Computed values

r2SCAN gives SrPd$_{2}$SiAs (#107) an Im ε$_{inter}$ at ħω = 3 eV of 10 and an Im ε$_{inter}$ at ħω = 5 eV of 5.8.
r2SCAN gives BaAgIn5 (P4/mmm) an Im ε$_{inter}$ at ħω = 3 eV of 7.0 and an Im ε$_{inter}$ at ħω = 5 eV of 4.0.
r2SCAN predicts that Hf3Au2Al4 (C2/m) has an Im ε$_{inter}$ at ħω = 3 eV of 14 and an Im ε$_{inter}$ at ħω = 5 eV of 11.
r2SCAN gives La$_{3}$Cu$_{4}$Ga$_{7}$ intermetallic (#12) an Im ε$_{inter}$ at ħω = 3 eV of 13 and an Im ε$_{inter}$ at ħω = 5 eV of 8.7.
r2SCAN gives Pd$_{2}$Pt$_{3}$Cu$_{2}$ intermetallic (#12) an Im ε$_{inter}$ at ħω = 0.5 eV of 154, an Im ε$_{inter}$ at ħω = 0.75 eV of 83, an Im ε$_{inter}$ at ħω = 1 eV of 56, an Im ε$_{inter}$ at ħω = 1.25 eV of 40, an Im ε$_{inter}$ at ħω = 1.5 eV of 31 and an Im ε$_{inter}$ at ħω = 2 eV of 21.
r2SCAN predicts that Y$_{3}$Cu$_{11}$ intermetallic (#71) has an Im ε$_{inter}$ at ħω = 0.5 eV of 124, an Im ε$_{inter}$ at ħω = 0.75 eV of 59, an Im ε$_{inter}$ at ħω = 1 eV of 38, an Im ε$_{inter}$ at ħω = 1.25 eV of 28, an Im ε$_{inter}$ at ħω = 1.5 eV of 20 and an Im ε$_{inter}$ at ħω = 2 eV of 13.
r2SCAN gives CaCu4Ge2 (R-3m) an Im ε$_{inter}$ at ħω = 3 eV of 7.3 and an Im ε$_{inter}$ at ħω = 5 eV of 7.3.
r2SCAN gives La$_{3}$Rh$_{4}$Sn$_{2}$ intermetallic (#12) an Im ε$_{inter}$ at ħω = 0.5 eV of 51, an Im ε$_{inter}$ at ħω = 0.75 eV of 44, an Im ε$_{inter}$ at ħω = 1 eV of 31, an Im ε$_{inter}$ at ħω = 1.25 eV of 24, an Im ε$_{inter}$ at ħω = 1.5 eV of 21 and an Im ε$_{inter}$ at ħω = 2 eV of 17.
r2SCAN predicts that CaPtAs (calcium platinum arsenide) (#109) has an Im ε$_{inter}$ at ħω = 0.5 eV of 48, an Im ε$_{inter}$ at ħω = 0.75 eV of 17, an Im ε$_{inter}$ at ħω = 1 eV of 14, an Im ε$_{inter}$ at ħω = 1.25 eV of 15, an Im ε$_{inter}$ at ħω = 1.5 eV of 11 and an Im ε$_{inter}$ at ħω = 2 eV of 15.
r2SCAN predicts that Pt$_{2}$HfAl intermetallic (#194) has an Im ε$_{inter}$ at ħω = 3 eV of 16 and an Im ε$_{inter}$ at ħω = 5 eV of 9.3.
r2SCAN predicts that BaAg$_{2}$InSn intermetallic (#44) has an Im ε$_{inter}$ at ħω = 0.5 eV of 21, an Im ε$_{inter}$ at ħω = 0.75 eV of 21, an Im ε$_{inter}$ at ħω = 1 eV of 22, an Im ε$_{inter}$ at ħω = 1.25 eV of 22, an Im ε$_{inter}$ at ħω = 1.5 eV of 19 and an Im ε$_{inter}$ at ħω = 2 eV of 22.
r2SCAN predicts that Ta$_{3}$Ni$_{2}$Si (tantalum nickel silicide) (#227) has an Im ε$_{inter}$ at ħω = 0.5 eV of 112, an Im ε$_{inter}$ at ħω = 0.75 eV of 75, an Im ε$_{inter}$ at ħω = 1 eV of 55, an Im ε$_{inter}$ at ħω = 1.25 eV of 41, an Im ε$_{inter}$ at ħω = 1.5 eV of 31 and an Im ε$_{inter}$ at ħω = 2 eV of 21.
r2SCAN gives La$_{2}$Ga$_{3}$Si (lanthanum gallium silicide) (#25) an Im ε$_{inter}$ at ħω = 0.5 eV of 11, an Im ε$_{inter}$ at ħω = 0.75 eV of 6.4, an Im ε$_{inter}$ at ħω = 1 eV of 12, an Im ε$_{inter}$ at ħω = 1.25 eV of 25, an Im ε$_{inter}$ at ħω = 1.5 eV of 34 and an Im ε$_{inter}$ at ħω = 2 eV of 16.
r2SCAN gives Mg6In5Sn (Immm) an Im ε$_{inter}$ at ħω = 0.5 eV of 41, an Im ε$_{inter}$ at ħω = 0.75 eV of 13, an Im ε$_{inter}$ at ħω = 1 eV of 38, an Im ε$_{inter}$ at ħω = 1.25 eV of 25, an Im ε$_{inter}$ at ħω = 1.5 eV of 15 and an Im ε$_{inter}$ at ħω = 2 eV of 26.
r2SCAN gives anti-ThCr2Si2-type La$_{2}$BiO$_{2}$ an Im ε$_{inter}$ at ħω = 3 eV of 2.9 and an Im ε$_{inter}$ at ħω = 5 eV of 5.6.
r2SCAN gives Ta6PtIn (Pm-3) an Im ε$_{inter}$ at ħω = 3 eV of 18 and an Im ε$_{inter}$ at ħω = 5 eV of 12.
r2SCAN gives PdAuZnGa intermetallic (#216) an Im ε$_{inter}$ at ħω = 0.5 eV of 31, an Im ε$_{inter}$ at ħω = 0.75 eV of 7.6, an Im ε$_{inter}$ at ħω = 1 eV of 3.8, an Im ε$_{inter}$ at ħω = 1.25 eV of 3.0, an Im ε$_{inter}$ at ħω = 1.5 eV of 1.9 and an Im ε$_{inter}$ at ħω = 2 eV of 2.5.
r2SCAN predicts that BaMgAg intermetallic (#62) has an Im ε$_{inter}$ at ħω = 0.5 eV of 68, an Im ε$_{inter}$ at ħω = 0.75 eV of 44, an Im ε$_{inter}$ at ħω = 1 eV of 38, an Im ε$_{inter}$ at ħω = 1.25 eV of 25, an Im ε$_{inter}$ at ħω = 1.5 eV of 16 and an Im ε$_{inter}$ at ħω = 2 eV of 11.
r2SCAN gives VFeNiAl (F-43m) an Im ε$_{inter}$ at ħω = 0.5 eV of 2.7, an Im ε$_{inter}$ at ħω = 0.75 eV of 33, an Im ε$_{inter}$ at ħω = 1 eV of 33, an Im ε$_{inter}$ at ħω = 1.25 eV of 26, an Im ε$_{inter}$ at ħω = 1.5 eV of 34 and an Im ε$_{inter}$ at ħω = 2 eV of 30.
r2SCAN predicts that BaMg$_{2}$Ir$_{2}$ intermetallic (#139) has an Im ε$_{inter}$ at ħω = 3 eV of 17 and an Im ε$_{inter}$ at ħω = 5 eV of 4.8.
r2SCAN predicts that YRhSn intermetallic (#189) has an Im ε$_{inter}$ at ħω = 0.5 eV of 30, an Im ε$_{inter}$ at ħω = 0.75 eV of 20, an Im ε$_{inter}$ at ħω = 1 eV of 18, an Im ε$_{inter}$ at ħω = 1.25 eV of 17, an Im ε$_{inter}$ at ħω = 1.5 eV of 19 and an Im ε$_{inter}$ at ħω = 2 eV of 17.
r2SCAN predicts that NbV$_{5}$Mo$_{2}$ intermetallic (#139) has an Im ε$_{inter}$ at ħω = 3 eV of 22 and an Im ε$_{inter}$ at ħω = 5 eV of 13.
r2SCAN predicts that NbPd$_{6}$Bi intermetallic (#123) has an Im ε$_{inter}$ at ħω = 0.5 eV of 45, an Im ε$_{inter}$ at ħω = 0.75 eV of 40, an Im ε$_{inter}$ at ħω = 1 eV of 51, an Im ε$_{inter}$ at ħω = 1.25 eV of 47, an Im ε$_{inter}$ at ħω = 1.5 eV of 32 and an Im ε$_{inter}$ at ħω = 2 eV of 32.
r2SCAN gives ScFeNiP$_{2}$ (scandium iron nickel phosphide) (#119) an Im ε$_{inter}$ at ħω = 3 eV of 13 and an Im ε$_{inter}$ at ħω = 5 eV of 9.1.
r2SCAN predicts that VNi$_{2}$Ru intermetallic (#123) has an Im ε$_{inter}$ at ħω = 3 eV of 28 and an Im ε$_{inter}$ at ħω = 5 eV of 6.6.
r2SCAN gives Sr$_{2}$PdZn$_{4}$Ge$_{3}$ (strontium palladium zinc germanide) (#115) an Im ε$_{inter}$ at ħω = 3 eV of 16 and an Im ε$_{inter}$ at ħω = 5 eV of 7.0.
r2SCAN predicts that Nd3InC (Pm-3m) has an Im ε$_{inter}$ at ħω = 0.5 eV of 33, an Im ε$_{inter}$ at ħω = 0.75 eV of 29, an Im ε$_{inter}$ at ħω = 1 eV of 19, an Im ε$_{inter}$ at ħω = 1.25 eV of 15, an Im ε$_{inter}$ at ħω = 1.5 eV of 15 and an Im ε$_{inter}$ at ħω = 2 eV of 20.
r2SCAN predicts that Y$_{4}$RuCu$_{2}$Zn intermetallic (#166) has an Im ε$_{inter}$ at ħω = 0.5 eV of 68, an Im ε$_{inter}$ at ħω = 0.75 eV of 45, an Im ε$_{inter}$ at ħω = 1 eV of 20, an Im ε$_{inter}$ at ħω = 1.25 eV of 12, an Im ε$_{inter}$ at ħω = 1.5 eV of 13 and an Im ε$_{inter}$ at ħω = 2 eV of 13.
r2SCAN gives Ca$_{2}$AgZn$_{5}$ intermetallic (#63) an Im ε$_{inter}$ at ħω = 0.5 eV of 107, an Im ε$_{inter}$ at ħω = 0.75 eV of 76, an Im ε$_{inter}$ at ħω = 1 eV of 50, an Im ε$_{inter}$ at ħω = 1.25 eV of 33, an Im ε$_{inter}$ at ħω = 1.5 eV of 24 and an Im ε$_{inter}$ at ħω = 2 eV of 13.
r2SCAN predicts that Y$_{3}$Mg$_{2}$Pt$_{3}$In intermetallic (#38) has an Im ε$_{inter}$ at ħω = 0.5 eV of 79, an Im ε$_{inter}$ at ħω = 0.75 eV of 49, an Im ε$_{inter}$ at ħω = 1 eV of 32, an Im ε$_{inter}$ at ħω = 1.25 eV of 25, an Im ε$_{inter}$ at ħω = 1.5 eV of 17 and an Im ε$_{inter}$ at ħω = 2 eV of 15.
r2SCAN predicts that Ta$_{3}$Ir$_{4}$Zn intermetallic (#123) has an Im ε$_{inter}$ at ħω = 3 eV of 24 and an Im ε$_{inter}$ at ħω = 5 eV of 12.
r2SCAN gives Ca$_{2}$Cu$_{3}$Al$_{2}$ intermetallic (#12) an Im ε$_{inter}$ at ħω = 0.5 eV of 64, an Im ε$_{inter}$ at ħω = 0.75 eV of 39, an Im ε$_{inter}$ at ħω = 1 eV of 26, an Im ε$_{inter}$ at ħω = 1.25 eV of 19, an Im ε$_{inter}$ at ħω = 1.5 eV of 16 and an Im ε$_{inter}$ at ħω = 2 eV of 10.